Simulation summary

Q: What does r²SCAN+rVV10 give for Ru₂O₂BrCl₃ (C2, No. 5)?
A: The volume of the unit cell is 300.3 Å³ and the number of formula units Z is 2.

Task: estimate the SevenNet-l3i5 (machine-learned potential) result for A-type scandium(III) oxide.
Answer: volume of the conventional unit cell 56.51 Å³ and number of atoms in the cell 5